Computed values

* CaMg6MnO8 (P4/mmm): r2SCAN+U Mn quadrupolar coupling constant CQ (absolute value) 27.7 MHz, frequency of the uppermost Mn NQR line 8.31 MHz